First-principles data

The (10-10) surface of ScMn6Sn6 in P6/mmm was studied in RPBE, where its surface energy equals 0.92 J/m².